r²SCAN+U+rVV10 run on NaTlCo₂Cl₈ in P1̄ finished: conduction-band effective mass = 38.00 m_e
DFT-HSE06 run on GaSbNAs in Pmn2₁ finished: conduction-band effective mass = 0.26 m_e
DFT-PBEsol run on MnGa₂O₄ in I4̄ (remark: doubtful: the gap is so narrow that the bands may be inverted) finished: conduction-band effective mass = 0.24 m_e
r²SCAN+rVV10 run on CsKMg₂As₂ in P4mm finished: conduction-band effective mass = 0.20 m_e
DFT-PBEsol run on Sn₃Pb₅O₈ in Cm finished: conduction-band effective mass = 0.40 m_e
DFT-r2SCAN run on PbZn₄Te₅ in I4̄m2 finished: conduction-band effective mass = 0.30 m_e
DFT-PBEsol run on Cd₂Be₂SSe₃ in P3m1 finished: conduction-band effective mass = 0.16 m_e
DFT (LDA) run on Na2AlH5 in P4/mmm finished: conduction-band effective mass = 0.41 m_e
r²SCAN+U run on Rb₂FeSbF₆ in I4/mmm finished: conduction-band effective mass = 19.00 m_e
DFT-r2SCAN run on YPuS₃ in Pnma finished: conduction-band effective mass = 0.86 m_e
DFT-r2SCAN run on ErAgW₂O₈ in C2/m finished: conduction-band effective mass = 2.70 m_e
DFT-r2SCAN run on C₆H₁₄O₅ in C2, at p = 3 GPa finished: conduction-band effective mass = 3.13 m_e
DFT-PBEsol run on Ag₂MgSnS₄ in Ama2 (remark: doubtful: the gap is so narrow that the bands may be inverted) finished: conduction-band effective mass = 0.09 m_e
DFT-r2SCAN run on alpha-Sn₂P₂O₇ in P2₁/c finished: conduction-band effective mass = 0.86 m_e
r²SCAN+rVV10 run on KTlGe₂H₆ in Pm (remark: doubtful) finished: conduction-band effective mass = 0.41 m_e
DFT-r2SCAN run on Ca2MgP2 in Cmc21 finished: conduction-band effective mass = 0.41 m_e
r²SCAN+U+rVV10 run on Rb3VCl6 in C2/c finished: conduction-band effective mass = 22.00 m_e
DFT-r2SCAN run on Na₃Y₂AcS₆ in C2/m finished: conduction-band effective mass = 0.62 m_e
r²SCAN+U run on Cs₂LiCoO₄ in Fddd finished: conduction-band effective mass = 19.00 m_e
DFT-r2SCAN run on SrLuF₅ in Immm, constrained to the SrScF₅ lattice finished: conduction-band effective mass = 0.61 m_e
r²SCAN+rVV10 run on Na2CdBr4 in Cmmm finished: conduction-band effective mass = 0.39 m_e
HSEsol run on MgTlBi in F4̄3m finished: conduction-band effective mass = 0.15 m_e
MS2 run on CuAgAl₂S₃Te in Cm finished: conduction-band effective mass = 0.23 m_e
r²SCAN+U run on Sr₂NiRhO₅ in Cc finished: conduction-band effective mass = 2.80 m_e